DFT results

## CsZnAsO4 (Pna21)
r2SCAN+rVV10 results
mass per unit volume: 4.51 g/cm3
energy above the convex hull of competing phases: 10 meV/atom
E_coh per atom: 4.19 eV atom⁻¹

## MnCo3B (Pm-3m)
r2SCAN meta-GGA results
mass per unit volume: 7.48 g/cm3
energy above the convex hull of competing phases: 247 meV/atom
E_coh per atom: 4.70 eV atom⁻¹
DOS at the Fermi level: 0.51 per eV per atom

## Y4Zr3O12 (P-1)
r2SCAN+rVV10 results
mass per unit volume: 5.46 g/cm3
energy above the convex hull of competing phases: -11 meV/atom
E_coh per atom: 7.56 eV atom⁻¹

## KBi (P4/mmm)
vdW-DF-cx results
mass per unit volume: 6.24 g/cm3
energy above the convex hull of competing phases: 21 meV/atom
DOS at the Fermi level: 0.34 per eV per atom

## CaZnSn (P63mc)
r2SCAN+rVV10 results
mass per unit volume: 5.34 g/cm3
energy above the convex hull of competing phases: -56 meV/atom
E_coh per atom: 3.06 eV atom⁻¹
DOS at the Fermi level: 0.09 per eV per atom

## BaYFe4O7 (P1)
r2SCAN+U results
mass per unit volume: 5.17 g/cm3
energy above the convex hull of competing phases: 38 meV/atom

## BaTaMoP2 (I-4m2)
r2SCAN meta-GGA results
mass per unit volume: 7.37 g/cm3
E_coh per atom: 5.37 eV atom⁻¹
DOS at the Fermi level: 0.179 per eV per atom

## Ba2TaMoO6 (P-6m2)
r2SCAN meta-GGA results
mass per unit volume: 7.32 g/cm3
energy above the convex hull of competing phases: 70 meV/atom
E_coh per atom: 6.39 eV atom⁻¹

## Ti5Sn3Si (P63/mcm)
r2SCAN meta-GGA results
mass per unit volume: 6.45 g/cm3
E_coh per atom: 4.74 eV atom⁻¹
DOS at the Fermi level: 0.651 per eV per atom

## LiLuTe2 (P-421m)
r2SCAN+rVV10 results
mass per unit volume: 6.40 g/cm3
E_coh per atom: 4.21 eV atom⁻¹

## CaNiBi (Pnma), no spin
r2SCAN meta-GGA results
mass per unit volume: 7.73 g/cm3
E_coh per atom: 3.51 eV atom⁻¹
DOS at the Fermi level: 0.57 per eV per atom

## TiS2 (P-3m1)
DFT-LDA results
mass per unit volume: 3.59 g/cm3
DOS at the Fermi level: 0.21 per eV per atom
expt.: density 3.22 g/cm³ (hexagonal)

## LaMg2 (Fd-3m)
DFT (PBEsol) results
mass per unit volume: 3.812 g/cm3
average nearest-neighbor distance: 3.245 angstrom
lattice parameter a: 8.678 angstrom
mean bond length between the Mg site and its 6 nearest neighbours: 3.068 angstrom
expt.: density 3.677 g/cm³, a = 8.801 Å (Cu2Mg type)

## LaInSiS4 (P21)
r2SCAN meta-GGA results
mass per unit volume: 3.65 g/cm3
E_coh per atom: 4.62 eV atom⁻¹

## LuCuS2 (Pnma)
DFT (PBE) results
mass per unit volume: 6.27 g/cm3
energy above the convex hull of competing phases: 6 meV/atom
E_coh per atom: 4.79 eV atom⁻¹

## Co3NiB4 (Pm)
r2SCAN meta-GGA results
mass per unit volume: 7.56 g/cm3
energy above the convex hull of competing phases: 1 meV/atom
E_coh per atom: 5.73 eV atom⁻¹
DOS at the Fermi level: 0.37 per eV per atom

## Ba2As (I4/mmm)
r2SCAN+rVV10 results
mass per unit volume: 5.22 g/cm3
energy above the convex hull of competing phases: 65 meV/atom
DOS at the Fermi level: 0.52 per eV per atom

## Mn2CrCl6 (Pnnm)
r2SCAN meta-GGA results
mass per unit volume: 3.10 g/cm3
energy above the convex hull of competing phases: 23 meV/atom
E_coh per atom: 3.49 eV atom⁻¹

## Li6BaZn2 (P-3m1)
DFT (PBEsol) results
mass per unit volume: 2.64 g/cm3
DOS at the Fermi level: 0.55 per eV per atom

## Ba2InO3Br (P63/mmc)
r2SCAN meta-GGA results
mass per unit volume: 5.39 g/cm3
E_coh per atom: 4.76 eV atom⁻¹

## NaCl3 (Pnma)
r2SCAN meta-GGA results
mass per unit volume: 2.25 g/cm3
energy above the convex hull of competing phases: 72 meV/atom
E_coh per atom: 2.27 eV atom⁻¹

## Ta4B2O13 (C2)
DFT (PBE) results
mass per unit volume: 5.67 g/cm3
energy above the convex hull of competing phases: 44 meV/atom
E_coh per atom: 7.20 eV atom⁻¹

## As3PS3 (Pnma)
r2SCAN+D4 results
mass per unit volume: 3.21 g/cm3
energy above the convex hull of competing phases: 2 meV/atom

## Cs4Pb3P4S15 (P1)
r2SCAN meta-GGA results
mass per unit volume: 3.67 g/cm3
E_coh per atom: 3.46 eV atom⁻¹

## NaCl-type CaS, +1.5% biaxial strain in the (001) plane
DFT (PBEsol) results
mass per unit volume: 2.617 g/cm3
average nearest-neighbor distance: 2.802 angstrom
smallest first-neighbour distance of sulfur: 2.802 angstrom
distance from S to its farthest first-shell neighbor: 2.858 angstrom
strain perpendicular to the (001) plane: -0.490 %
expt.: unstrained CaS (oldhamite, cubic, Fm-3m): density 2.59 g/cm³

## CdZnSiTe4 (I-4)
r2SCAN meta-GGA results
mass per unit volume: 5.39 g/cm3
energy above the convex hull of competing phases: 10 meV/atom
E_coh per atom: 2.69 eV atom⁻¹

## CuRhO2 (P63/mmc)
r2SCAN meta-GGA results
mass per unit volume: 7.00 g/cm3
energy above the convex hull of competing phases: -48 meV/atom

## KNb(AsO4)2 (C2/c)
r2SCAN+rVV10 results
mass per unit volume: 3.67 g/cm3
energy above the convex hull of competing phases: 16 meV/atom
E_coh per atom: 5.01 eV atom⁻¹

## CuBS2 (I-42d)
r2SCAN meta-GGA results
mass per unit volume: 4.09 g/cm3
E_coh per atom: 4.44 eV atom⁻¹

## SbSeCl9 (C2/m)
r2SCAN+D4 results
mass per unit volume: 2.63 g/cm3
energy above the convex hull of competing phases: 13 meV/atom

## Rb7Fe2F11 (Cmmm)
r2SCAN+U results
mass per unit volume: 3.96 g/cm3
energy above the convex hull of competing phases: 51 meV/atom

## Cs2PdF6 (Fm-3m)
r2SCAN meta-GGA results
mass per unit volume: 4.42 g/cm3
E_coh per atom: 3.55 eV atom⁻¹